Simulation summary

crystal  symmetry  case  theory  result
fergusonite LaNbO4  C2/c  V substituting for La, 1 in 4  HSE06 hybrid DFT  calculated gap between filled and empty levels 3.344 eV; net spin moment of the cell 2 μB
tavorite LiFeSO4F  P-1  V substituting for S, 1 in 4  HSE06 hybrid DFT  calculated gap between filled and empty levels 0.172 eV; net spin moment of the cell 1 μB; largest spin moment on one atom 3.975 μB